Simulation summary

* Ag₂Cl₆KPu (R-3): r²SCAN+U electric field gradient Vzz at K 0.40 ×10²¹ V/m², EFG asymmetry parameter η at the K site 0.07, modulus of the potassium nuclear quadrupole coupling e²Qq/h 0.579 MHz, position of the highest-frequency peak in the potassium NQR spectrum 0.290 MHz, electric field gradient Vzz at Ag 1.38 ×10²¹ V/m², EFG asymmetry parameter η at the Ag site 0.20
* InO₄RhZn (Imma): r2SCAN meta-GGA electric field gradient Vzz at Zn -1.43 ×10²¹ V/m², EFG asymmetry parameter η at the Zn site 0.27, modulus of the zinc nuclear quadrupole coupling e²Qq/h 4.21 MHz, position of the highest-frequency peak in the zinc NQR spectrum 1.24 MHz, electric field gradient Vzz at In 3.78 ×10²¹ V/m², EFG asymmetry parameter η at the In site 0.67
* CaPtInGa (Cmc21): r2SCAN meta-GGA electric field gradient Vzz at Ca 3.14 ×10²¹ V/m², EFG asymmetry parameter η at the Ca site 0.86, modulus of the calcium nuclear quadrupole coupling e²Qq/h 3.10 MHz, position of the highest-frequency peak in the calcium NQR spectrum 0.611 MHz, electric field gradient Vzz at In 7.46 ×10²¹ V/m², EFG asymmetry parameter η at the In site 0.20
* MgIr3Al2 (P4/mmm): r2SCAN meta-GGA electric field gradient Vzz at Mg 0.26 ×10²¹ V/m², EFG asymmetry parameter η at the Mg site 0.00, modulus of the magnesium nuclear quadrupole coupling e²Qq/h 1.26 MHz, position of the highest-frequency peak in the magnesium NQR spectrum 0.377 MHz, electric field gradient Vzz at Al -0.15 ×10²¹ V/m², EFG asymmetry parameter η at the Al site 0.00